When Sc<sub>6</sub>Cu<sub>7</sub>Zn<sub>16</sub> (Fm-3m, #225) is calculated with DFT (r2SCAN), the absorption cross section per unit volume of a small sphere in water from 400 to 700 nm is 22 μm²/μm³ and the absorption cross section per unit volume of a small sphere in water from 700 to 1350 nm is 3.8 μm²/μm³.

When electrons in the conduction band of Ca<sub>2</sub>BiIrO<sub>8</sub> (Cmmm, #65) is calculated with HSE06+SOC (remark: The electrons are so heavy that they may hop rather than move in bands, which the calculation assumes), the peak relaxation-time-normalized power factor at 300 K is 14 ×10¹⁰ W/(m K² s), the peak relaxation-time-normalized power factor at 600 K is 11 ×10¹⁰ W/(m K² s) and the peak relaxation-time-normalized power factor at 900 K is 8.6 ×10¹⁰ W/(m K² s).

We ran DFT (r2SCAN) on Cs<sub>2</sub>Cu<sub>3</sub>ZrF<sub>12</sub> (R-3m, #166) and found that its 11 component of the elastic stiffness tensor in Voigt notation is 81.6 GPa, its 12 component of the elastic stiffness tensor in Voigt notation is 31.2 GPa, its 13 component of the elastic stiffness tensor in Voigt notation is 21.1 GPa, its 33 component of the elastic stiffness tensor in Voigt notation is 54.5 GPa, its 44 component of the elastic stiffness tensor in Voigt notation is 14.1 GPa and its 14 component of the elastic stiffness tensor in Voigt notation is -1.3 GPa.

When Ge<sub>3</sub>S<sub>3</sub>SeTe<sub>2</sub> (P31m, #157) is calculated with rVV10, the DOS near E<sub>F</sub> (about ±0.2 eV) is 0.790 states/eV per atom.

When In<sub>2</sub>Sb<sub>2</sub>Se<sub>3</sub>Te<sub>3</sub> (P2/m, #10) is calculated with rVV10, the theoretical band gap E<sub>g</sub> is 0.0 eV.

We ran hybrid DFT (HSE06) on interstitial Ag (Ag<sub>i</sub>) diffusion in diamond-cubic Si (+1 charge state) and found that its E<sub>mig</sub> for 3D diffusion is 0.41 eV.

When the Ni<sub>7</sub>Al (100) surface (I4/mmm, #139) (3.5 Å thick film) is calculated with r²SCAN+rVV10, the theoretical band gap E<sub>g</sub> is 0.0 eV.

When electrons in the conduction band of CaGa<sub>2</sub>S<sub>4</sub> (Cccm, #66) is calculated with r²SCAN+SOC, the peak relaxation-time-normalized power factor at 300 K is 11 ×10¹⁰ W/(m K² s), the peak relaxation-time-normalized power factor at 600 K is 25 ×10¹⁰ W/(m K² s) and the peak relaxation-time-normalized power factor at 900 K is 35 ×10¹⁰ W/(m K² s).

When electrons in LiSrTa2O6(OH) (Ama2) is calculated with HSE06+SOC, the peak relaxation-time-normalized power factor at 300 K is 6.3 ×10¹⁰ W/(m K² s), the peak relaxation-time-normalized power factor at 600 K is 12 ×10¹⁰ W/(m K² s) and the peak relaxation-time-normalized power factor at 900 K is 20 ×10¹⁰ W/(m K² s).

When CrNi<sub>2</sub>Pt<sub>3</sub> (Cmmm, #65) is calculated with DFT (r2SCAN), the net spin moment is 0.3 μB per atom.

We ran hybrid DFT (HSE06) on Cs<sub>2</sub>K<sub>2</sub>TeO<sub>5</sub> (P4<sub>2</sub>/mnm, #136) and found that its ε<sub>∞</sub> is 2.84, its index of refraction is 1.68, its birefringence δ is 0.044, its reflectivity below the band gap is 0.065 and its electronic polarisability is 18.4 Å³ per formula unit.

We ran DFT (r2SCAN) on Mg6PtBi2 (P-62m) and found that its bismuth electric field gradient (EFG) asymmetry parameter is 0.00.

We ran r²SCAN+rVV10 on a Ga (010) coating on Sc<sub>2</sub>O<sub>3</sub> (110) (bixbyite type) and found that its equilibrium interfacial distance d<sub>0</sub> is 1.95 angstrom.

When Zr<sub>2</sub>TiAuC (P4/mmm, #123) is calculated with DFT (r2SCAN), the Zr-4d N(E<sub>F</sub>) per eV per Zr atom is 0.47, the Ti-3d N(E<sub>F</sub>) per eV per Ti atom is 0.80, the Au-5d N(E<sub>F</sub>) per eV per Au atom is 0.12 and the C-2p N(E<sub>F</sub>) per eV per C atom is 0.050.

When Ba<sub>2</sub>Pt<sub>4</sub>CuSb<sub>3</sub> (P-4m2, #115) is calculated with DFT (r2SCAN), the real part of the dielectric function at 633 nm is 2.0 and the ε<sub>2</sub> at 633 nm is 14.

When HfTi<sub>3</sub>O<sub>8</sub> (Ia-3, #206) is calculated with hybrid DFT (HSE06) (remark: without LO-TO splitting), the top zone-centre optical mode is 783 cm⁻¹.